Calculated properties

r²SCAN+rVV10 with HSE06 band edges run on Mg2Al2S5 (P-3m1), Al_i, in the growth that favours it most (remark: further charges may be stable) finished: ΔHf (EF = E_VBM + Eg/2) = 1.15 eV
r²SCAN with HSE06 band edges run on diamond-cubic germanium, Fe_Ge, in the growth that favours it most (remark: further charges may be stable) finished: ΔHf (EF = E_VBM + Eg/2) = 1.95 eV
r²SCAN with HSE06 band edges run on MgZn2Se3 (Cc), Al_Mg, in the growth that favours it most finished: ΔHf (EF = E_VBM + Eg/2) = -0.38 eV
r²SCAN with HSE06 band edges run on MgF2 (Pbcn), S on F's site, in the growth that favours it most (remark: further charges may be stable) finished: ΔHf (EF = E_VBM + Eg/2) = 3.13 eV